Calculated properties

CHGNet 0.3.0 (machine-learned potential) predicts that platinum zinc oxide (Pt4ZnO8) (R-3m) has a unit cell volume (hexagonal axes) of 508.2 Å³ and a number of atoms in the cell of 39.

PBE predicts that Cs3TlPb4Br12 (Pm) has a unit-cell volume of 786.2 Å³ and a number of formula units Z of 1.